Simulation summary

[r2SCAN, with a whole hole] LiAsF6 (R-3), element: F, hole: whole: F K-edge energy at the first inflection point (full core hole) = 686.4 eV, position of the lowest-energy peak in the fluorine K-edge X-ray absorption spectrum calculated with a full 1s core hole = 686.8 eV, X-ray absorption cross section at the first maximum of the fluorine K edge in the full-core-hole approximation = 0.789 Mb, energy of the strongest F K-edge peak (full core hole) = 692.8 eV